formula	symmetry	functional	result
CsSi3O6(OH)	P212121	r2SCAN meta-GGA	main component Vzz of the EFG tensor at Cs -9.13 ×10²¹ V/m²; (Vxx − Vyy)/Vzz at the Cs site 0.35; absolute value of eQV_zz/h at the cesium nucleus 0.757 MHz; position of the highest-frequency peak in the cesium NQR spectrum 0.160 MHz; main component Vzz of the EFG tensor at H 1.35 ×10²¹ V/m²; (Vxx − Vyy)/Vzz at the H site 0.13
CaAu2Ga	R-3m	r2SCAN meta-GGA	main component Vzz of the EFG tensor at Ca -1.17 ×10²¹ V/m²; (Vxx − Vyy)/Vzz at the Ca site 0.00; absolute value of eQV_zz/h at the calcium nucleus 1.15 MHz; position of the highest-frequency peak in the calcium NQR spectrum 0.247 MHz; main component Vzz of the EFG tensor at Ga 8.74 ×10²¹ V/m²; (Vxx − Vyy)/Vzz at the Ga site 0.00
Ag3TeSe3Cl	R3m	r²SCAN+rVV10	main component Vzz of the EFG tensor at Cl -6.38 ×10²¹ V/m²; (Vxx − Vyy)/Vzz at the Cl site 0.00; absolute value of eQV_zz/h at the chlorine nucleus 12.6 MHz; position of the highest-frequency peak in the chlorine NQR spectrum 6.30 MHz
CH7ClCuN2O6	Pnma	r²SCAN+U+rVV10	main component Vzz of the EFG tensor at Cu -10.6 ×10²¹ V/m²; (Vxx − Vyy)/Vzz at the Cu site 0.05; absolute value of eQV_zz/h at the copper nucleus 56.3 MHz; position of the highest-frequency peak in the copper NQR spectrum 28.1 MHz; main component Vzz of the EFG tensor at C 4.36 ×10²¹ V/m²; (Vxx − Vyy)/Vzz at the C site 0.57
K6SbO5Br	F-43m	r²SCAN+rVV10	main component Vzz of the EFG tensor at K 4.74 ×10²¹ V/m²; (Vxx − Vyy)/Vzz at the K site 0.03; absolute value of eQV_zz/h at the potassium nucleus 6.92 MHz; position of the highest-frequency peak in the potassium NQR spectrum 3.46 MHz; main component Vzz of the EFG tensor at Sb 0.00 ×10²¹ V/m²; main component Vzz of the EFG tensor at Br 0.00 ×10²¹ V/m²
NbFe4Si2	P42/mnm	r2SCAN meta-GGA	main component Vzz of the EFG tensor at Nb 6.11 ×10²¹ V/m²; (Vxx − Vyy)/Vzz at the Nb site 0.82; absolute value of eQV_zz/h at the niobium nucleus 47.3 MHz; position of the highest-frequency peak in the niobium NQR spectrum 7.43 MHz; main component Vzz of the EFG tensor at Fe 4.18 ×10²¹ V/m²; (Vxx − Vyy)/Vzz at the Fe site 0.76
SrCuP	P63/mmc	r2SCAN meta-GGA	main component Vzz of the EFG tensor at Sr -2.89 ×10²¹ V/m²; (Vxx − Vyy)/Vzz at the Sr site 0.00; absolute value of eQV_zz/h at the strontium nucleus 21.3 MHz; position of the highest-frequency peak in the strontium NQR spectrum 3.55 MHz; main component Vzz of the EFG tensor at Cu 12.5 ×10²¹ V/m²; (Vxx − Vyy)/Vzz at the Cu site 0.00
Ti2CuZn	P4/mmm	r2SCAN meta-GGA	main component Vzz of the EFG tensor at Ti 1.98 ×10²¹ V/m²; (Vxx − Vyy)/Vzz at the Ti site 0.17; absolute value of eQV_zz/h at the titanium nucleus 11.8 MHz; position of the highest-frequency peak in the titanium NQR spectrum 2.53 MHz; main component Vzz of the EFG tensor at Cu -2.61 ×10²¹ V/m²; (Vxx − Vyy)/Vzz at the Cu site 0.00
La6GeS4	Cmcm	r²SCAN+rVV10	main component Vzz of the EFG tensor at Ge -7.68 ×10²¹ V/m²; (Vxx − Vyy)/Vzz at the Ge site 0.40; absolute value of eQV_zz/h at the germanium nucleus 36.4 MHz; position of the highest-frequency peak in the germanium NQR spectrum 5.99 MHz
Tl2SrPu3O12	P-1	r²SCAN+U	main component Vzz of the EFG tensor at Tl -7.79 ×10²¹ V/m²; (Vxx − Vyy)/Vzz at the Tl site 0.70; main component Vzz of the EFG tensor at Sr -2.95 ×10²¹ V/m²; (Vxx − Vyy)/Vzz at the Sr site 0.84; absolute value of eQV_zz/h at the strontium nucleus 21.8 MHz; position of the highest-frequency peak in the strontium NQR spectrum 3.41 MHz
ZrTiCS	P-3m1	r2SCAN meta-GGA	main component Vzz of the EFG tensor at Zr 0.29 ×10²¹ V/m²; (Vxx − Vyy)/Vzz at the Zr site 0.00; absolute value of eQV_zz/h at the zirconium nucleus 1.23 MHz; position of the highest-frequency peak in the zirconium NQR spectrum 0.368 MHz; main component Vzz of the EFG tensor at Ti 0.66 ×10²¹ V/m²; (Vxx − Vyy)/Vzz at the Ti site 0.00
D019 NbCo3	-	r2SCAN meta-GGA	main component Vzz of the EFG tensor at Nb -3.45 ×10²¹ V/m²; (Vxx − Vyy)/Vzz at the Nb site 0.24; absolute value of eQV_zz/h at the niobium nucleus 26.7 MHz; position of the highest-frequency peak in the niobium NQR spectrum 4.43 MHz; main component Vzz of the EFG tensor at Co 4.22 ×10²¹ V/m²; (Vxx − Vyy)/Vzz at the Co site 0.40
C5H4N4S	Ibam	r²SCAN+rVV10	main component Vzz of the EFG tensor at S -19.7 ×10²¹ V/m²; (Vxx − Vyy)/Vzz at the S site 0.78; absolute value of eQV_zz/h at the sulfur nucleus 33.0 MHz; position of the highest-frequency peak in the sulfur NQR spectrum 18.1 MHz
Ta5NbTe12	C2/m	r²SCAN+rVV10	main component Vzz of the EFG tensor at Nb -8.26 ×10²¹ V/m²; (Vxx − Vyy)/Vzz at the Nb site 0.01; absolute value of eQV_zz/h at the niobium nucleus 63.9 MHz; position of the highest-frequency peak in the niobium NQR spectrum 10.7 MHz
Tl2PdI2Cl4	C2/m	r²SCAN+rVV10	main component Vzz of the EFG tensor at Cl 18.4 ×10²¹ V/m²; (Vxx − Vyy)/Vzz at the Cl site 0.05; absolute value of eQV_zz/h at the chlorine nucleus 36.3 MHz; position of the highest-frequency peak in the chlorine NQR spectrum 18.2 MHz
Y4Ag3In	R-3m	r2SCAN meta-GGA	main component Vzz of the EFG tensor at In -2.26 ×10²¹ V/m²; (Vxx − Vyy)/Vzz at the In site 0.00; absolute value of eQV_zz/h at the indium nucleus 42.2 MHz; position of the highest-frequency peak in the indium NQR spectrum 7.04 MHz